First-principles data

According to r2SCAN, the 193Ir Mössbauer effect in TlBa3IrO6 [No. 167] has an isomer shift (IS) at the Ir site relative to Ir metal of -1.39 mm/s.

According to r2SCAN+rVV10 with HSE06 band edges, the point defect v(H) in C5H5AgClN3O3 [No. 18] (4c position, (x, y, z) = (0.26, 0.53, 0.7), μ_i fixed by equilibrium with the crystal's decomposition products) has a defect formation enthalpy with the Fermi energy at midgap of 1.52 eV.

At the HSE06 level, V2SiO4 [Imma] shows a theoretical smallest direct gap of 3.08 eV.

At the r2SCAN level, BaAl2S2Se2 [No. 66] shows a lowest zone-center optical phonon frequency (negative if imaginary) of 35.71 cm^-1, a mean κ_lat (T = 300 K) of 2.544 W m⁻¹ K⁻¹ and a mean phonon thermal conductivity κ_ph at 300 K, excluding phonon-isotope scattering of 2.576 W m⁻¹ K⁻¹.

At the r2SCAN level, interstitial H in TiCu2Si2 [I4/mmm] shows a single-atom hydrogen binding energy in the host of -1.39 eV, an effective volume of one added hydrogen atom of 2.9 Å³ and a ΔM_tot of the cell on adding one H atom of 0.00 μB.

According to r2SCAN, SrEu2V2O8 [R-3m] has an electron occupation of the 5d subshell per europium atom of 0.9, a Eu 5d-band center vs. VBM (occupied states) of -5.84 eV, an electron occupation of the 4f subshell per europium atom of 6.8, a Eu 4f-band center vs. VBM (occupied states) of -0.13 eV, an electron occupation of the 3d subshell per vanadium atom of 3.0 and a V 3d-band center vs. VBM (occupied states) of -6.33 eV.

At the PET-OMat-S (machine-learned potential) level, Cu5In2 [No. 66] shows a lowest zone-center optical phonon frequency (negative if imaginary) of 32.48 cm^-1.

At the r2SCAN level, La2Y3Si4 [P21/c] shows a plasma energy of 1.67 eV, a Fermi velocity v_F (rms) of 2.05 ×10⁵ m/s, a ρλ of 38.4 ×10⁻¹⁶ Ω m², a minimum plasma energy ħω_p of 1.47 eV, a largest principal value of ω_p of 1.79 eV and a resistivity × MFP along the best axis of 34.1 ×10⁻¹⁶ Ω m².

At the r2SCAN+U level, Na2Cu(NO3)4 [No. 14] shows an electron occupation of the 3d subshell per copper atom of 9.2, a Cu 3d-band center vs. VBM (occupied states) of -3.43 eV, an electron occupation of the 2p subshell per nitrogen atom of 1.8, a N 2p-band center vs. VBM (occupied states) of -8.03 eV, an electron occupation of the 2p subshell per oxygen atom of 4.5 and an O 2p-band center vs. VBM (occupied states) of -3.48 eV.

According to HSE06, LiMoO2 [No. 166] has an ε_inf of 5.81, an index of refraction (n) of 2.41, a double refraction of 0.784, a sub-gap reflectivity R of 0.171 and a clamped-ion polarisability of 5.97 Å³ per formula unit.

At the r2SCAN level, Li6UO6 [No. 166] shows an average phonon frequency of the Li atoms of 432 cm^-1, an average phonon frequency of the U atoms of 165 cm^-1 and an average phonon frequency of the O atoms of 400 cm^-1.

At the HSE06 level, PbMo6Se8 Chevrel phase shows a theoretical band gap with SOC of 0.00 eV. Experiment gives PbMo6Se8 (R-3) a band gap of 0 eV (Chevrel phase, a metal, no gap).

At the r2SCAN level, HfPt8Cu2 [No. 12] shows an unscreened Drude plasma energy of 2.97 eV, a minimum unscreened plasma energy over polarizations of 2.82 eV, a −ε′/ε″ (633 nm) of 0.46, an α_s (opaque sample) of 33 %, a fraction of daylight transmitted by a 10-nm-thick film of 19 % and a hyperbolic spectral bandwidth Δ(ħω) of 0.00 eV.

According to r2SCAN, BaTiN2 [No. 129] has a mean on-site interatomic force constant (IFC) for Ba of 92 N/m, a mean on-site interatomic force constant (IFC) for Ti of 370 N/m and a mean on-site interatomic force constant (IFC) for N of 187 N/m.

According to r2SCAN+U, Ni2MnTi3(PO4)6 [No. 146] has a mean Bader atomic volume of nickel of 10.3 Å³, a mean Bader atomic volume of manganese of 9.5 Å³, a mean Bader atomic volume of titanium of 6.8 Å³, a mean Bader atomic volume of phosphorus of 2.8 Å³ and a mean Bader atomic volume of oxygen of 15.1 Å³.

According to r2SCAN, CuTi2O2(PO4)2 [No. 14] has a bulk modulus B of 114 GPa.